crystal; symmetry; system; theory; result
Sc2V2O7; C2/m; (010) surface, 4.4 Å film; PBEsol+DMFT; γ_el 106.34 mJ/(mol K²)
Zr5In3S; #193; -; r²SCAN; "E_hull 0.0 meV per atom; cohesion energy 5.06 eV/atom; density of states at the Fermi energy 0.57 per eV per atom; bare Sommerfeld coefficient 12.15 mJ/(mol K²); density ρ 7.17 g/cm3"
CrTiS3; #148; -; r²SCAN; "E_hull 36 meV per atom; cohesion energy 4.71 eV/atom; density of states at the Fermi energy 0.23 per eV per atom; bare Sommerfeld coefficient 2.65 mJ/(mol K²); density ρ 3.68 g/cm3"
MgHfO3; #161; -; r²SCAN; "softest optical mode frequency at q = 0 (negative if unstable) 162.5 cm-1; orientation-averaged linear thermal expansion coefficient α_L(300 K) 6.877 10⁻⁶/K; Grüneisen parameter at 300 K 1.318; C_P(T = 300 K) 94.90 J/(mol K); entropy S at T = 298.15 K 86.00 J/(mol K)"
MnCuAuZn; #216; -; r²SCAN; "E_hull 59 meV per atom; cohesion energy 3.17 eV/atom; density of states at the Fermi energy 0.37 per eV per atom; bare Sommerfeld coefficient 3.44 mJ/(mol K²); density ρ 10.89 g/cm3; formation energy with SOC -0.183 eV/atom"
Nb5N4; #6; -; PET-MAD, harmonic, at constant volume, on a structure that the potential relaxed and DFT didn't; harmonic heat capacity at 298 K by a learned potential 171.0 J/(mol K)
KPdPuSe3; Cmcm; -; r2SCAN+rVV10; "E_hull 75 meV per atom; cohesion energy 4.14 eV/atom; density of states at the Fermi energy 0.42 per eV per atom; bare Sommerfeld coefficient 5.88 mJ/(mol K²); density ρ 6.72 g/cm3; formation energy with SOC -1.278 eV/atom"
Sc12RuIn3; #123; -; r²SCAN; "E_hull 80 meV per atom; cohesion energy 4.17 eV/atom; density of states at the Fermi energy 0.80 per eV per atom; bare Sommerfeld coefficient 30.2 mJ/(mol K²); density ρ 4.57 g/cm3"